Computed values

| crystal | space group | theory | result |
|---|---|---|---|
| CsNiP₃O₉ | No. 146 | r2SCAN+U | spacing between the uppermost valence band and the next one of like spin 0.00 eV |
| Na5Mg2Tl4 | P2/m | r2SCAN meta-GGA | lightness (L*) 84; CIELAB a* (+ red, − green) 10; CIE 1976 b* coordinate 1; CIELAB chroma C* 10 |
| KNpCl₅ | No. 15 | r2SCAN+rVV10 | spacing between the uppermost valence band and the next one of like spin 0.18 eV |
| TaPd6Sb | P4/mmm | r2SCAN meta-GGA | volume per atom 15.8 Å3/atom |